Computed values

HSE06+SOC run on BiGaO2S in P4mm, holes finished: Seebeck coefficient at 300 K (doping 1e+18 per cm³) = 565 μV/K, Seebeck coefficient at 300 K (doping 1e+19 per cm³) = 370 μV/K, Seebeck coefficient at 300 K (doping 1e+20 per cm³) = 196 μV/K, Seebeck coefficient at 300 K (doping 1e+21 per cm³) = 118 μV/K
HSE06+SOC run on silver hexafluorotantalate in R-3, No. 148, electrons (remark: The electrons are so heavy that they may hop rather than move in bands, which the calculation assumes) finished: Seebeck coefficient at 300 K (doping 1e+18 per cm³) = -758 μV/K, Seebeck coefficient at 300 K (doping 1e+19 per cm³) = -560 μV/K, Seebeck coefficient at 300 K (doping 1e+20 per cm³) = -362 μV/K, Seebeck coefficient at 300 K (doping 1e+21 per cm³) = -172 μV/K
r²SCAN+SOC run on SrCaTe2 in R-3m, holes finished: Seebeck coefficient at 300 K (doping 1e+18 per cm³) = 455 μV/K, Seebeck coefficient at 300 K (doping 1e+19 per cm³) = 262 μV/K, Seebeck coefficient at 300 K (doping 1e+20 per cm³) = 99 μV/K, Seebeck coefficient at 300 K (doping 1e+21 per cm³) = 27 μV/K
r²SCAN+SOC run on cobalt phosphoselenide in P2_1/c, No. 14, holes (remark: The undoped crystal's own electrons and holes change the coefficient by 10 μV/K or more up to 10¹⁹ per cm³ at 600 K and up to 10²⁰ at 900 K, and the second set's often at heavier doping and lower temperature too. Those values hang on the gap, and on giving electrons and holes the same relaxation time. r2SCAN usually makes a gap too narrow. HSE06 gives these bands a gap of 0.92 eV) finished: Seebeck coefficient at 300 K (doping 1e+18 per cm³) = 430 μV/K, Seebeck coefficient at 300 K (doping 1e+19 per cm³) = 245 μV/K, Seebeck coefficient at 300 K (doping 1e+20 per cm³) = 88 μV/K, Seebeck coefficient at 300 K (doping 1e+21 per cm³) = 19 μV/K
r²SCAN+SOC run on BaAgSeF in P4/nmm, holes finished: Seebeck coefficient at 300 K (doping 1e+18 per cm³) = 530 μV/K, Seebeck coefficient at 300 K (doping 1e+19 per cm³) = 333 μV/K, Seebeck coefficient at 300 K (doping 1e+20 per cm³) = 149 μV/K, Seebeck coefficient at 300 K (doping 1e+21 per cm³) = 55 μV/K
HSE06+SOC run on CaCuSb in P63/mmc, holes finished: Seebeck coefficient at 300 K (doping 1e+18 per cm³) = 114 μV/K, Seebeck coefficient at 300 K (doping 1e+19 per cm³) = 90 μV/K, Seebeck coefficient at 300 K (doping 1e+20 per cm³) = 35 μV/K
HSE06+SOC run on BaSr2GaO4F in I4/mcm, electrons finished: Seebeck coefficient at 300 K (doping 1e+18 per cm³) = -371 μV/K, Seebeck coefficient at 300 K (doping 1e+19 per cm³) = -184 μV/K, Seebeck coefficient at 300 K (doping 1e+20 per cm³) = -54 μV/K
hybrid DFT (HSE06) run on NdIrSi3 in I4mm, holes finished: Seebeck coefficient at 300 K (doping 1e+18 per cm³) = 4 μV/K, Seebeck coefficient at 300 K (doping 1e+19 per cm³) = 4 μV/K, Seebeck coefficient at 300 K (doping 1e+20 per cm³) = 4 μV/K, Seebeck coefficient at 300 K (doping 1e+21 per cm³) = 3 μV/K
HSE06+SOC run on Ba3N2Sb2Sr3 in P6_3/mmc, No. 194, electrons finished: Seebeck coefficient at 300 K (doping 1e+18 per cm³) = -456 μV/K, Seebeck coefficient at 300 K (doping 1e+19 per cm³) = -264 μV/K, Seebeck coefficient at 300 K (doping 1e+20 per cm³) = -107 μV/K
r²SCAN+SOC run on Cu2S3Zr in C2/m, No. 12, electrons (remark: The undoped crystal's own electrons and holes change the coefficient by 10 μV/K or more up to 10¹⁸ per cm³ at 600 K and up to 10¹⁹ at 900 K, and the second set's often at heavier doping and lower temperature too. Those values hang on the gap, and on giving electrons and holes the same relaxation time. r2SCAN usually makes a gap too narrow) finished: Seebeck coefficient at 300 K (doping 1e+18 per cm³) = -499 μV/K, Seebeck coefficient at 300 K (doping 1e+19 per cm³) = -304 μV/K, Seebeck coefficient at 300 K (doping 1e+20 per cm³) = -131 μV/K, Seebeck coefficient at 300 K (doping 1e+21 per cm³) = -26 μV/K
r²SCAN+SOC run on zinc tungstate in C2/c, No. 15, holes finished: Seebeck coefficient at 300 K (doping 1e+18 per cm³) = 620 μV/K, Seebeck coefficient at 300 K (doping 1e+19 per cm³) = 422 μV/K, Seebeck coefficient at 300 K (doping 1e+20 per cm³) = 231 μV/K, Seebeck coefficient at 300 K (doping 1e+21 per cm³) = 81 μV/K
r²SCAN+SOC run on Cs2Li14O14Pb3 in Immm, No. 71, electrons finished: Seebeck coefficient at 300 K (doping 1e+18 per cm³) = -429 μV/K, Seebeck coefficient at 300 K (doping 1e+19 per cm³) = -237 μV/K, Seebeck coefficient at 300 K (doping 1e+20 per cm³) = -84 μV/K, Seebeck coefficient at 300 K (doping 1e+21 per cm³) = -22 μV/K
HSE06+SOC run on YBiTeO6 in P-31c, holes finished: Seebeck coefficient at 300 K (doping 1e+18 per cm³) = 418 μV/K, Seebeck coefficient at 300 K (doping 1e+19 per cm³) = 226 μV/K, Seebeck coefficient at 300 K (doping 1e+20 per cm³) = 77 μV/K, Seebeck coefficient at 300 K (doping 1e+21 per cm³) = 44 μV/K
HSE06+SOC run on Ag2Ta4O11 in R-3c, holes finished: Seebeck coefficient at 300 K (doping 1e+18 per cm³) = 717 μV/K, Seebeck coefficient at 300 K (doping 1e+19 per cm³) = 519 μV/K, Seebeck coefficient at 300 K (doping 1e+20 per cm³) = 322 μV/K, Seebeck coefficient at 300 K (doping 1e+21 per cm³) = 132 μV/K
r²SCAN+SOC run on barium tetrafluoroborate in C2/m, No. 12, electrons finished: Seebeck coefficient at 300 K (doping 1e+18 per cm³) = -498 μV/K, Seebeck coefficient at 300 K (doping 1e+19 per cm³) = -303 μV/K, Seebeck coefficient at 300 K (doping 1e+20 per cm³) = -130 μV/K, Seebeck coefficient at 300 K (doping 1e+21 per cm³) = -45 μV/K
HSE06+SOC run on Ge2N3Na in Cmc2_1, No. 36, electrons finished: Seebeck coefficient at 300 K (doping 1e+18 per cm³) = -333 μV/K, Seebeck coefficient at 300 K (doping 1e+19 per cm³) = -151 μV/K, Seebeck coefficient at 300 K (doping 1e+20 per cm³) = -41 μV/K
r²SCAN+SOC run on BaSnSi2O6 in Cmcm, electrons finished: Seebeck coefficient at 300 K (doping 1e+18 per cm³) = -532 μV/K, Seebeck coefficient at 300 K (doping 1e+19 per cm³) = -335 μV/K, Seebeck coefficient at 300 K (doping 1e+20 per cm³) = -152 μV/K, Seebeck coefficient at 300 K (doping 1e+21 per cm³) = -44 μV/K
HSE06+SOC run on 2H-silver gallium oxide in P6_3/mmc, No. 194, holes finished: Seebeck coefficient at 300 K (doping 1e+18 per cm³) = 742 μV/K, Seebeck coefficient at 300 K (doping 1e+19 per cm³) = 544 μV/K, Seebeck coefficient at 300 K (doping 1e+20 per cm³) = 347 μV/K, Seebeck coefficient at 300 K (doping 1e+21 per cm³) = 167 μV/K
r²SCAN+SOC run on SnSr4Te5 in I4/mmm, No. 139, electrons (remark: The undoped crystal's own electrons and holes change the coefficient by 10 μV/K or more up to 10¹⁸ per cm³ at 900 K, and the second set's often at heavier doping and lower temperature too. Those values hang on the gap, and on giving electrons and holes the same relaxation time. r2SCAN usually makes a gap too narrow. HSE06 gives these bands a gap of 1.07 eV) finished: Seebeck coefficient at 300 K (doping 1e+18 per cm³) = -396 μV/K, Seebeck coefficient at 300 K (doping 1e+19 per cm³) = -201 μV/K, Seebeck coefficient at 300 K (doping 1e+20 per cm³) = -68 μV/K, Seebeck coefficient at 300 K (doping 1e+21 per cm³) = -34 μV/K
HSE06+SOC run on platinum(II) sulfate in P4_2/m, No. 84, holes finished: Seebeck coefficient at 300 K (doping 1e+18 per cm³) = 701 μV/K, Seebeck coefficient at 300 K (doping 1e+19 per cm³) = 503 μV/K, Seebeck coefficient at 300 K (doping 1e+20 per cm³) = 311 μV/K, Seebeck coefficient at 300 K (doping 1e+21 per cm³) = 144 μV/K
r²SCAN+SOC run on K2SO3 in P-3m1, electrons finished: Seebeck coefficient at 300 K (doping 1e+18 per cm³) = -655 μV/K, Seebeck coefficient at 300 K (doping 1e+19 per cm³) = -458 μV/K, Seebeck coefficient at 300 K (doping 1e+20 per cm³) = -267 μV/K, Seebeck coefficient at 300 K (doping 1e+21 per cm³) = -118 μV/K
r²SCAN+SOC run on CaSiSr in Pnma, No. 62, holes (remark: The undoped crystal's own electrons and holes change the coefficient by 10 μV/K or more up to 10¹⁸ per cm³ at 600 K and up to 10¹⁹ at 900 K, and the second set's often at heavier doping and lower temperature too. Those values, of which some even have their sign reversed, hang on the gap, and on giving electrons and holes the same relaxation time. r2SCAN usually makes a gap too narrow) finished: Seebeck coefficient at 300 K (doping 1e+18 per cm³) = 577 μV/K, Seebeck coefficient at 300 K (doping 1e+19 per cm³) = 380 μV/K, Seebeck coefficient at 300 K (doping 1e+20 per cm³) = 194 μV/K, Seebeck coefficient at 300 K (doping 1e+21 per cm³) = 54 μV/K
r²SCAN+SOC run on silver hexafluorophosphate in Fm-3m, No. 225, electrons finished: Seebeck coefficient at 300 K (doping 1e+18 per cm³) = -437 μV/K, Seebeck coefficient at 300 K (doping 1e+19 per cm³) = -244 μV/K, Seebeck coefficient at 300 K (doping 1e+20 per cm³) = -86 μV/K
HSE06+SOC run on Sr5CaO6 in C2/m, holes finished: Seebeck coefficient at 300 K (doping 1e+18 per cm³) = 672 μV/K, Seebeck coefficient at 300 K (doping 1e+19 per cm³) = 475 μV/K, Seebeck coefficient at 300 K (doping 1e+20 per cm³) = 288 μV/K, Seebeck coefficient at 300 K (doping 1e+21 per cm³) = 150 μV/K